{"compound": "Y2SbTe", "space_group": "Imma", "method": "MACE-MPA-0 (machine-learned potential)", "bulk modulus [GPa]": 58}
{"compound": "Cs3TlHg2Br8", "space_group": "P-3m1", "method": "r²SCAN+rVV10", "electron density of states mass [m_e]": 0.79, "effective density of conduction states at 300 K [per cm³]": 1.8e+19, "distance to the next conduction band [eV]": 1.03, "hole mass [m_e]": 1.4, "hole density of states mass [m_e]": 2.1, "effective density of valence states at 300 K [per cm³]": 7.7e+19}
{"compound": "CaUTaO6", "space_group": "P-31c", "method": "r²SCAN+U", "electron density of states mass [m_e]": 11, "effective density of conduction states at 300 K [per cm³]": 8.6e+20, "distance to the next conduction band of its spin [eV]": 0.00, "distance to the conduction bottom of the other spin [eV]": 0.30, "hole density of states mass [m_e]": 27, "effective density of valence states at 300 K [per cm³]": 3.5e+21}
{"compound": "melt-quenched amorphous SnO2-Al2O3-Ga2O3 (molar ratio 74.2:15.7:10.1)", "method": "r²SCAN+rVV10", "remark": "a learned potential made the glass; this method failed its lab check; its conductivities tend to be low", "Allen-Feldman thermal conductivity at 300 K [W/(m K)]": 0.856, "thermal diffusivity at 300 K [mm²/s]": 0.339}
{"compound": "beta-ZnP2", "space_group": "P2_1/c", "system": "arsenic on the phosphorus site (As_P), site 4e at 0.38 0.57 0.72, in the growth that favours it most", "method": "r²SCAN with HSE06 band edges", "formation energy with Fermi level at valence band top (charge 0) [eV]": 0.07, "formation energy with Fermi level at valence band top (charge -2) [eV]": 3.68}
{"compound": "Mn4Al13Si4", "space_group": "F-43m", "method": "r²SCAN", "remark": "metallic, and in good metals electrons carry most of the heat", "bulk over shear modulus": 1.42, "longitudinal sound speed [km/s]": 7.50, "transverse sound speed [km/s]": 4.52, "mean sound speed [km/s]": 5.00, "Debye temperature [K]": 606, "minimum lattice thermal conductivity [W/(m K)]": 1.5}
{"compound": "FeTaO4", "space_group": "Cmmm", "method": "r²SCAN+U", "sizes of spin moments (with spin-orbit coupling, Fe) [μB]": 4.03}
{"compound": "Cd2GaAsS2", "space_group": "P3m1", "method": "r²SCAN+rVV10", "density [g/cm³]": 4.98, "energy above competing phases [meV/atom]": 15, "cohesive energy [eV/atom]": 3.14}